Simulation summary

CuMnPdO4 [Imma]; r2SCAN + SOC; magnetic anisotropy constant: 1.66 MJ/m³; magnetic anisotropy energy: 0.80 meV per magnetic atom
TaNi5Pt6 [Cmmm]; r2SCAN + SOC; magnetic anisotropy constant: 1.73 MJ/m³; magnetic anisotropy energy: 0.35 meV per magnetic atom; magnetic anisotropy field: 13 T; magnetic hardness parameter: 4.56; bound on the energy product: 21 kJ/m³; spin magnetisation: 0.32 T
Mn2Pd4GaSn [R-3m]; r2SCAN + SOC; magnetic anisotropy constant: 0.13 MJ/m³; magnetic anisotropy energy: 0.052 meV per magnetic atom; magnetic anisotropy field: 0.41 T; magnetic hardness parameter: 0.50; bound on the energy product: 134 kJ/m³; spin magnetisation: 0.82 T
SrRuSbO$_6$ [P312, #149]; r2SCAN + SOC; magnetic anisotropy constant: 1.11 MJ/m³; magnetic anisotropy energy: 0.89 meV per magnetic atom
HgCrIO$_6$ [P312, #149]; r2SCAN + SOC; magnetic anisotropy constant: 0.10 MJ/m³; magnetic anisotropy energy: 0.073 meV per magnetic atom
RaLaZnRuO$_6$ [Cm, #8]; r2SCAN + SOC; magnetic anisotropy constant: 0.26 MJ/m³; magnetic anisotropy energy: 0.21 meV per magnetic atom
Zr3VFe8 [R3m]; r2SCAN + SOC; magnetic anisotropy constant: 0.27 MJ/m³; magnetic anisotropy energy: 0.032 meV per magnetic atom; magnetic anisotropy field: 0.76 T; magnetic hardness parameter: 0.65; bound on the energy product: 156 kJ/m³; spin magnetisation: 0.89 T
K$_2$Ca$_2$IrO$_6$ [C2/m, #12]; r2SCAN + SOC; magnetic anisotropy constant: 4.81 MJ/m³; magnetic anisotropy energy: 5.3 meV per magnetic atom
Sc$_2$CrRu$_3$ [P6$_3$/mmc, #194]; r2SCAN + SOC; magnetic anisotropy constant: 0.96 MJ/m³; magnetic anisotropy energy: 0.58 meV per magnetic atom
Hf$_3$Mn$_2$Au [P4/mmm, #123]; r2SCAN + SOC; magnetic anisotropy constant: 5.07 MJ/m³; magnetic anisotropy energy: 1.7 meV per magnetic atom
La2MnZnN [P4/mmm]; r2SCAN + SOC; magnetic anisotropy constant: -0.36 MJ/m³; magnetic anisotropy energy: -0.24 meV per magnetic atom
MnCo$_2$PtN [P4/mmm, #123]; r2SCAN + SOC; magnetic anisotropy constant: -6.88 MJ/m³; magnetic anisotropy energy: -0.81 meV per magnetic atom; spin magnetisation: 1.51 T
YScMn$_2$Ge$_2$C [Cm, #8]; r2SCAN + SOC; magnetic anisotropy constant: 0.075 MJ/m³; magnetic anisotropy energy: 0.027 meV per magnetic atom
Sr$_3$LaMn$_2$Ti$_2$O$_{12}$ [R$\bar{3}$m, #166]; r2SCAN + SOC; magnetic anisotropy constant: 0.65 MJ/m³; magnetic anisotropy energy: 0.47 meV per magnetic atom
YCo4P2 [P42/mnm]; r2SCAN + SOC; magnetic anisotropy constant: 0.46 MJ/m³; magnetic anisotropy energy: 0.064 meV per magnetic atom; magnetic anisotropy field: 1.6 T; magnetic hardness parameter: 1.05; bound on the energy product: 103 kJ/m³; spin magnetisation: 0.72 T
Ag$_3$RuO$_4$ [P4$_1$22, #91]; r2SCAN + SOC; magnetic anisotropy constant: -1.12 MJ/m³; magnetic anisotropy energy: -0.75 meV per magnetic atom
FeAuO$_4$ [I4$_1$md, #109]; r2SCAN + SOC; magnetic anisotropy constant: 1.73 MJ/m³; magnetic anisotropy energy: 0.71 meV per magnetic atom
VCrIr$_6$ [P$\bar{6}$m2, #187]; r2SCAN + SOC; magnetic anisotropy constant: 3.67 MJ/m³; magnetic anisotropy energy: 2.5 meV per magnetic atom
TaV$_4$Fe$_5$ [P4/mmm, #123]; r2SCAN + SOC; magnetic anisotropy constant: -0.56 MJ/m³; spin magnetisation: 0.43 T
V$_3$Ni$_7$ [C2/m, #12]; r2SCAN + SOC; magnetic anisotropy constant: 0.055 MJ/m³; magnetic anisotropy energy: 0.019 meV per magnetic atom; magnetic anisotropy field: 0.44 T; magnetic hardness parameter: 0.83; bound on the energy product: 20 kJ/m³; spin magnetisation: 0.32 T
NiRhPtZn [I$\bar{4}$m2, #119]; r2SCAN + SOC; magnetic anisotropy constant: -2.71 MJ/m³; magnetic anisotropy energy: -0.45 meV per magnetic atom; spin magnetisation: 0.37 T
NbMn$_2$Pt$_3$ [P4/mmm, #123]; r2SCAN + SOC; magnetic anisotropy constant: 1.40 MJ/m³; magnetic anisotropy energy: 0.40 meV per magnetic atom
BaSrMn$_2$O$_5$ [P4/mmm, #123]; r2SCAN + SOC; magnetic anisotropy constant: 1.41 MJ/m³; magnetic anisotropy energy: 0.52 meV per magnetic atom
CaMn$_2$Cl$_6$ [C2/m, #12]; r2SCAN + SOC; magnetic anisotropy constant: 0.055 MJ/m³; magnetic anisotropy energy: 0.037 meV per magnetic atom; spin magnetisation: 0.53 T
TaMnPt$_2$ [Pmmm, #47]; r2SCAN + SOC; magnetic anisotropy constant: 1.55 MJ/m³
K2Ru3O8 [C2/m]; r2SCAN + SOC; magnetic anisotropy constant: 1.42 MJ/m³; magnetic anisotropy energy: 0.57 meV per magnetic atom
V$_6$RuRh$_5$ [P2/m, #10]; r2SCAN + SOC; magnetic anisotropy constant: 0.15 MJ/m³; magnetic anisotropy energy: 0.037 meV per magnetic atom
Sr$_3$MnNb$_2$O$_9$ [P$\bar{3}$m1, #164]; r2SCAN + SOC; magnetic anisotropy constant: 0.0078 MJ/m³; magnetic anisotropy energy: 0.0097 meV per magnetic atom